PET-OMAD-S+D3(BJ) (machine-learned potential) run on triclinic C16H4Cl4N4 (P-1, no. 2) finished: formation energy from the elements = 0.10 eV per atom
PET-OMat-S (machine-learned potential) run on Li2Mg2SbP (P4mm) finished: formation energy from the elements = -0.53 eV per atom
r²SCAN run on tetragonal Li2Ba3Pb5 (P4/mbm, no. 127) finished: formation energy from the elements = -0.61 eV per atom
r2SCAN+rVV10, corrected for spin-orbit coupling run on tetragonal CsAuCl3 perovskite (I4/mmm, no. 139) finished: formation energy from the elements = -1.32 eV per atom